Computed values

compound  symmetry  functional  result
Pd4PtZn3  Pmmm  r²SCAN  unit-cell volume 115.0 Å³; number of formula units Z 1; volume per atom 14.37 Å³
HfRuFeSi  Imm2  r2SCAN+rVV10  unit-cell volume (8 atoms) 108.2 Å³
BaSrTe2  R3m  HSE  unit-cell volume (hexagonal axes) 487.1 Å³; number of formula units Z 3; volume per atom 40.59 Å³
LaAlCl6  C2  HSE06+D3  unit-cell volume (Z = 2) 467.9 Å³
Co2Zn2GaSn  Amm2  r²SCAN  unit-cell volume 187.6 Å³; number of formula units Z 2
Mg2PbSiPAs3  P1  r2SCAN+rVV10  unit-cell volume (8 atoms) 202.4 Å³; volume per atom 25.30 Å³
ScTaAl2  Pmn2_1  GGA-PBEsol  unit-cell volume (Z = 2) 146.9 Å³
FeTi2Si2  P4/mbm  GGA-PBEsol  unit-cell volume 136.0 Å³; number of formula units Z 2; volume per atom 13.60 Å³
titanium disulfide  I4_1/amd  r²SCAN  unit-cell volume (Z = 4) 240.8 Å³
rock-salt sodium chloride  -  PBE+D4  unit-cell volume 182.0 Å³; number of formula units Z 4; volume per atom 22.75 Å³
tin ditelluride  R-3m  LDA  unit-cell volume (hexagonal axes, 9 atoms) 270.9 Å³
PbVO2(PO4)  P2_1/c  r²SCAN  unit-cell volume 466.2 Å³; number of formula units Z 4; volume per atom 12.95 Å³